Calculated properties

* Cs2ScAgF6 (Fm-3m): PBEsol unit cell volume 709.2 Å³, number of atoms in the cell 40, volume per atom 17.73 Å³